| Compound | Symmetry | Case | Method | S at carrier concentration 1e+18 cm⁻³ and T = 600 K [μV K⁻¹] | S at carrier concentration 1e+19 cm⁻³ and T = 600 K [μV K⁻¹] | S at carrier concentration 1e+20 cm⁻³ and T = 600 K [μV K⁻¹] | S at carrier concentration 1e+21 cm⁻³ and T = 600 K [μV K⁻¹] |
|---|---|---|---|---|---|---|---|
| Mo₂O₇Zn | #4 | holes | HSE06 + spin-orbit coupling | 804 | 605 | 408 | 214 |